Calculated properties

Crystal; Symmetry; Case; Theory; Remark; Cleaving energy [J/m^2]
rhombohedral AsSbSe2Te; R3m; freestanding sheet, 1 layer thick; PET-OMat-S+D3(BJ) (machine-learned potential); -; 0.39
alpha-SnO; P4/nmm; freestanding sheet, 2 layers thick; LDA; -; 0.60
monoclinic W2Se3S; Cm; freestanding sheet, 2 layers thick; PBE+D3(BJ); -; 0.60
Hf2TiS6; C2/m; sheet, 1 layer; PET-OMat-S+D3(BJ) (machine-learned potential); -; 0.42
monoclinic Sn2Ge6S3Se5; Pm; freestanding sheet, 2 layers thick; LDA; doubtful; 0.36
rhombohedral InGaSeTe; R3m; freestanding sheet, 1 layer thick; PBE+D3(BJ); -; 0.32
InGaSe2; R3m; sheet, 3 layers; PET-MAD-S 1.6+D3(BJ) (machine-learned potential); -; 0.30
monoclinic HfZrSe4; C2/m; freestanding sheet, 2 layers thick; PET-OMat-S+D3(BJ) (machine-learned potential); -; 0.46
trigonal TiSSe; P3m1; freestanding sheet, 2 layers thick; PBE+D3(BJ); -; 0.56
2H-WTe2; -; freestanding sheet, 3 layers thick; rev-vdW-DF2; -; 0.36
monoclinic W3S5Te; Cm; freestanding sheet, 1 layer thick; PET-OMat-S+D3(BJ) (machine-learned potential); -; 0.51
rhombohedral SnSb2Te4; R-3m; freestanding sheet, 2 layers thick; rev-vdW-DF2; -; 0.37